Calculated properties

PET-OMat-S (machine-learned potential) run on Sb2FeGaO6 [R3] finished: conventional cell volume (hexagonal axes, 30 atoms) = 401.5 Å³
HSEsol run on Ca2 Li1 Na1 P1 Sb1 [Pm] finished: conventional cell volume = 326.1 Å³, number of formula units Z = 2
r2SCAN+rVV10 run on PbBr2 [R-3m] finished: conventional cell volume (hexagonal axes) = 316.4 Å³, number of atoms in the cell = 9
PBE+D3(BJ) run on Cd1 Mg1 O4 Sn2 [Pm] finished: conventional cell volume = 132.2 Å³, number of atoms in the cell = 8
DFT-r2SCAN run on La10Ga3Sb3 [P-62m] finished: conventional cell volume = 525.3 Å³, number of formula units Z = 1
DFT-r2SCAN run on Au6 Cu18 Te1 Tl1 [Cmcm] finished: conventional cell volume (104 atoms) = 1500 Å³, volume per atom = 14.42 Å³
PET-MAD-S 1.6 (machine-learned potential) run on Ag1 Ga1 Hg2 S4 [I4̄2m] finished: conventional cell volume = 380.3 Å³, number of formula units Z = 2
DFT-r2SCAN run on Bi2 Cs2 Ni3 Sn5 [P6/mmm] finished: conventional cell volume = 378.6 Å³, number of atoms in the cell = 12
DFT-PBEsol run on Zr2InC MAX phase [P63/mmc] finished: conventional cell volume (8 atoms) = 143.5 Å³
DFT-r2SCAN run on Y2PdPtSb2 [Pm] finished: conventional cell volume = 569.8 Å³, number of formula units Z = 4
DFT-r2SCAN run on HgIn2S4 [Fd-3m] finished: conventional cell volume (56 atoms) = 1310 Å³
DFT-HSE06 run on SrMgC4 [C2/m] finished: conventional cell volume (24 atoms) = 372.4 Å³, volume per atom = 15.52 Å³
DFT-HSE06 run on Au3 Nb4 [P6/mmm] finished: conventional cell volume (Z = 1) = 124.1 Å³
r2SCAN+U run on Bi2 F12 Mn1 [P1] finished: conventional cell volume = 200.9 Å³, number of formula units Z = 1, volume per atom = 13.39 Å³
DFT-r2SCAN run on Li4 Ni3 O8 Sc1 [R3̄m] finished: conventional cell volume (hexagonal axes) = 418.1 Å³, number of atoms in the cell = 48, volume per atom = 8.710 Å³
PBE+D3(BJ) run on Nb1 Pt1 Se4 [P2/m] finished: conventional cell volume = 128.1 Å³, number of atoms in the cell = 6